Simulation summary

Tm2CdO2Cl4 (P-3m1); Slack's formula on r2SCAN+D4's elastic constants; phonon thermal conductivity at room temperature (Slack model) 1.1 W/m-K